Calculated properties

CsZr5N6 (space group P-3m1, trigonal) was studied in r2SCAN+rVV10, for its lowest face, where its Φ equals 2.28 eV.